Compound	Space group	Theory	Result
Zn7P	No. 225	BLYP	unit cell volume 534.6 Å³; number of atoms in the cell 32
rock-salt iron monoxide	-	MACE-MPA-0 (machine-learned potential)	unit cell volume (Z = 4) 88.84 Å³
orthorhombic erbium ferrite	-	r²SCAN0	unit cell volume (Z = 4) 217.4 Å³; volume per atom 10.87 Å³
CsRb2WO3F3	R3	PET-OMat-S (machine-learned potential)	unit cell volume (hexagonal axes) 622.8 Å³; number of atoms in the cell 30; volume per atom 20.76 Å³
Th2CP	No. 166	r2SCAN meta-GGA	unit cell volume (hexagonal axes, 12 atoms) 267.6 Å³
ScCr(BO3)2	No. 148	r2SCAN meta-GGA	unit cell volume (hexagonal axes, Z = 3) 279.9 Å³
thallium(I) orthovanadate	No. 217	DFT-LDA	unit cell volume 281.1 Å³; number of formula units Z 2; volume per atom 17.57 Å³
K2NaBiBr6	P21/c	r2SCAN meta-GGA	unit cell volume (Z = 2) 677.0 Å³
LiYGe	No. 62	r2SCAN meta-GGA	unit cell volume (12 atoms) 240.1 Å³; volume per atom 20.01 Å³
La2Rh4CoAs3	No. 115	MACE-MPA-0 (machine-learned potential)	unit cell volume 183.4 Å³; number of atoms in the cell 10
Y2Pd5Zn5	No. 47	r2SCAN meta-GGA	unit cell volume 204.4 Å³; number of formula units Z 1
CaY6SbS7	F-43m	r2SCAN meta-GGA	unit cell volume 1435 Å³; number of formula units Z 4; volume per atom 23.92 Å³